DFT results

r²SCAN+SOC run on lead zirconium oxide PbZrO₃ [I4/mcm, #140] finished: VB spin splitting = 0.00 meV, linear-in-k valence-band spin-splitting parameter = 0.00 eV Å, conduction-electron spin splitting = 0.00 meV, spin-splitting strength α in the conduction band = 0.00 eV Å
r²SCAN+SOC run on potassium sodium aluminum phosphide KNa₂AlP₂ [Ibam, #72] finished: VB spin splitting = 0.00 meV, linear-in-k valence-band spin-splitting parameter = 0.00 eV Å, conduction-electron spin splitting = 0.00 meV, spin-splitting strength α in the conduction band = 0.00 eV Å
mTASK run on cesium indium ruthenium hydride CsInRuH₆ [P312, #149] finished: average electron effective mass = 0.87 mₑ
r²SCAN+rVV10 run on amorphous Sn₀.₅₆Zn₀.₃₈Zr₀.₀₆O₁.₆₂ (remark: a learned potential made the glass) finished: density d = 6.28 g cm⁻³